First-principles data

DFT-r2SCAN predicts that Sc3Ni2IrSn3 [P-62m] has an absorptive part of the interband relative permittivity at 3 eV of 15 and an absorptive part of the interband relative permittivity at 5 eV of 9.0. DFT-r2SCAN predicts that the Zr4CuGe(1 1 0) surface [P4/mcc] has a surface energy of 1.98 J m-2. DFT-r2SCAN predicts that CoFeAlS4 [P4122] has a barycentre of the filled part of the S 3p band referenced to the valence band edge E_v of -3.91 eV. DFT-r2SCAN predicts that ZnReF6 [R-3] has a cell volume per atom of 13.0 Å³ per atom. rMS-RPBEl gives the (001) surface of Li2TeS3 [P21/c] (11.5 Å film) (remark: doubtful: it includes the strain energy of another functional's geometry) a surface energy of 0.07 J m-2. DFT-r2SCAN predicts that V9Fe4B2 [Cmmm] has a cell volume per atom of 11.8 Å³ per atom. r2SCAN+rVV10 predicts that InAsS [Pnma] has a ΔH_f of -0.45 eV per atom. AM05 gives trilithium niobate (Li3NbO4) [I-42m] (remark: without LO-TO splitting) a highest optical phonon frequency at Γ of 813 cm⁻¹. DFT-PBEsol gives Ba3PbO4 [Cmmm] a ΔH_f of -2.25 eV per atom. r2SCAN+rVV10 predicts that tantalum trisulphide (TaS3) [P21/m] has an energy cost of exfoliation per unit area (ΔE_exf) of 23.6 meV Å⁻², an energy cost per atom of exfoliating a layer of 49 meV atom⁻¹, a N(E_F) of the monolayer of 0.10 per eV per atom, a work function of the layer of 4.89 eV and a vertical distance between the top and bottom atoms of a layer of 7.39 Å. r2SCAN, from the optical spectrum predicts that HfTiZnN [Cmcm] has a free-carrier plasma frequency ω_p of 3.46 eV. DFT-r2SCAN predicts that V2Pd2C [R-3m] has an absorptive part of the interband relative permittivity at 0.5 eV of 80, an absorptive part of the interband relative permittivity at 0.75 eV of 49, an absorptive part of the interband relative permittivity at 1 eV of 32, an absorptive part of the interband relative permittivity at 1.25 eV of 24, an absorptive part of the interband relative permittivity at 1.5 eV of 22 and an absorptive part of the interband relative permittivity at 2 eV of 33. r2SCAN+rVV10 gives K3HgBr5 [I4/mcm] an E above hull of 41 meV atom⁻¹, a cohesive energy (E_coh) of 2.69 eV per atom, a density of 4.08 g/cm³ and a formation energy with SOC of -1.474 eV per atom. DFT-r2SCAN gives Mg2Ag3Zn3 [Pmmm] an electronic DOS at the Fermi energy of 0.24 per eV per atom. DFT-r2SCAN gives Cr7Se12 [C2/m] a density of 5.27 g/cm³, an energy relative to competing phases of 25 meV atom⁻¹, a cohesive energy (E_coh) of 3.62 eV per atom and a DOS at E_F of 0.17 per eV per atom. r2SCAN+rVV10 gives tantalum(IV) telluride (TaTe2) [P-6m2] a Ta–Te nearest-neighbor distance of 2.79 Å. r2SCAN+rVV10 predicts that Y4Bi2PTe [P2/m] has an electric field gradient V_zz at P of -0.71 ×10²¹ V/m², a phosphorus electric field gradient (EFG) asymmetry parameter of 0.26, an electric field gradient V_zz at Te of -4.62 ×10²¹ V/m² and a tellurium electric field gradient (EFG) asymmetry parameter of 0.29. SCAN+rVV10 predicts that Ba2RuN2 [I4/mmm] has a ΔH_f of -0.62 eV per atom. r2SCAN+rVV10 predicts that melt-quenched amorphous Ge–Si–Se (30 at.% Ge, 30 at.% Si and 40 at.% Se) (remark: a learned potential made the glass) has a density of 3.98 g/cm³. DFT-r2SCAN predicts that Ca2Pd2Ga [Immm] has a C11 of 134 GPa, a C12 of 63.9 GPa, a C13 of 46.0 GPa, a C22 of 133 GPa, a C23 of 30.2 GPa and a C33 of 90.5 GPa. DFT-HSE06 predicts that Ir7Ni5 [Pmm2] has a computed band gap E_g of 0.00 eV. optB88-vdW gives Au2AgAl [P4/mmm] (remark: doubtful) an average Fermi velocity of 9.983 10⁵ m/s. DFT-r2SCAN predicts that MgCdS2 [R3m] has an electric field gradient V_zz at Mg of 0.057 ×10²¹ V/m², a magnesium electric field gradient (EFG) asymmetry parameter of 0.00, an abs(C_Q) for Mg of 0.276 MHz, a highest Mg NQR frequency of 0.083 MHz, an electric field gradient V_zz at Cd of -0.38 ×10²¹ V/m² and a cadmium electric field gradient (EFG) asymmetry parameter of 0.00. DFT-r2SCAN predicts that Hf2Ta3Ir [P63/mmc] has a 400–700 nm absorption cross section per volume of a sphere in water in the small-particle limit of 14 μm²/μm³ and a 700–1350 nm absorption cross section per volume of a sphere in water in the small-particle limit of 3.6 μm²/μm³. r2SCAN+rVV10 gives KPtH2Cl8 [P-1] a H–Cl nearest-neighbor distance of 1.31 Å, a Pt–Cl nearest-neighbor distance of 2.30 Å and a K–Cl nearest-neighbor distance of 3.13 Å. DFT-r2SCAN predicts that Ca2Au7Al3 [P2/m] has an absorptive part of the interband relative permittivity at 3 eV of 7.1 and an absorptive part of the interband relative permittivity at 5 eV of 5.6. DFT-r2SCAN gives La2NiIr3Sn4 [P-4m2] an electronic DOS at the Fermi energy of 0.59 per eV per atom. rVV10 gives NbF4 [I4/mmm] (+3% biaxial strain in the (001) plane) a density of electronic states g(E) within roughly 0.2 eV on either side of the Fermi level of 0.502 states/eV per atom, a strain energy of 19.53 meV atom⁻¹ and an average in-plane stress (tensile positive) of 7.412 GPa. r2SCAN+rVV10 predicts that C18H14Cl4CuN4O10 [P-1] has a saturation magnetization of 0.022 T. DFT-r2SCAN gives YNbGe [P4/nmm] a saturation magnetization of 0.13 T and a spin polarization P at the Fermi energy of 42 %. DFT (LDA) gives gamma-titanium monoaluminide (uniaxial strain ∥ [001]: +1%) a density of electronic states g(E) within roughly 0.2 eV on either side of the Fermi level of 0.915 states/eV per atom, an average Fermi velocity of 3.694 10⁵ m/s, a strain energy of 0.462 meV atom⁻¹ and a uniaxial normal stress (compression negative) of 1.126 GPa. PBEsol+DMFT at 600 K with a fixed double counting, paramagnetic gives Mn2Ir [Cmcm] a band gap of the paramagnetic state from DMFT of 0.0 eV, a maximum instantaneous local moment along a single axis (DMFT) of 3.62 μ_B and a long-time local moment from DMFT of 3.41 μ_B.